DFT results

| compound | symmetry | theory | result |
|---|---|---|---|
| monoclinic Rb2TcI4Cl2 | C2/m | r²SCAN + spin-orbit coupling | magneto-crystalline anisotropy energy density K_MCA 1.52 MJ/m³; MCA energy 3.0 meV per magnetic atom |
| tetragonal MnRuRh6 intermetallic | P4/mmm | r²SCAN + spin-orbit coupling | magneto-crystalline anisotropy energy density K_MCA 0.61 MJ/m³; MCA energy 0.42 meV per magnetic atom |
| HfCr3Ge2 | P63/mmc | r²SCAN + spin-orbit coupling | magneto-crystalline anisotropy energy density K_MCA 0.67 MJ/m³; MCA energy 0.13 meV per magnetic atom; magnetocrystalline anisotropy field μ₀H_A 6.7 T; magnetic hardness parameter κ 3.63; theoretical (BH)_max 13 kJ/m³; net spin magnetization 0.25 T |
| Ni5RuRh6 | Cmmm | r²SCAN + spin-orbit coupling | magneto-crystalline anisotropy energy density K_MCA 0.92 MJ/m³; MCA energy 0.072 meV per magnetic atom; magnetocrystalline anisotropy field μ₀H_A 3.7 T; magnetic hardness parameter κ 1.72; theoretical (BH)_max 77 kJ/m³; net spin magnetization 0.62 T |
| triclinic NiRh3Ir intermetallic | P-1 | r²SCAN + spin-orbit coupling | magneto-crystalline anisotropy energy density K_MCA 0.70 MJ/m³; MCA energy 0.29 meV per magnetic atom; magnetocrystalline anisotropy field μ₀H_A 6.6 T; magnetic hardness parameter κ 3.50; theoretical (BH)_max 14 kJ/m³; net spin magnetization 0.27 T |
| tetragonal scandium chromium zinc carbide Sc2CrZnC | P4/mmm | r²SCAN + spin-orbit coupling | magneto-crystalline anisotropy energy density K_MCA -0.36 MJ/m³; MCA energy -0.18 meV per magnetic atom; net spin magnetization 0.33 T |
| PdTcI6 | C2/m | r²SCAN + spin-orbit coupling | magneto-crystalline anisotropy energy density K_MCA 1.95 MJ/m³; MCA energy 3.3 meV per magnetic atom |
| tetragonal Mn6FeCo intermetallic | P4/mmm | r²SCAN + spin-orbit coupling | magneto-crystalline anisotropy energy density K_MCA 0.86 MJ/m³; MCA energy 0.068 meV per magnetic atom; magnetocrystalline anisotropy field μ₀H_A 2.1 T; magnetic hardness parameter κ 1.03; theoretical (BH)_max 202 kJ/m³; net spin magnetization 1.01 T |